Compound; Symmetry; Case; Theory; Isomeric shift of Sn referred to CaSnO3 or SnO2 [mm/s]; Sn Mössbauer ΔEQ [mm/s]; Principal EFG component Vzz at the Sn site [×10²¹ V/m²]; Sn-site field-gradient asymmetry parameter
AgAlSn2Sr; #119; 119Sn Mössbauer spectrum; r²SCAN; 1.85; -1.02; 10.9; 0.89
Nb12SnZn3; #47; 119Sn Mössbauer spectrum; r²SCAN; 1.44; -0.14; 1.51; 0.74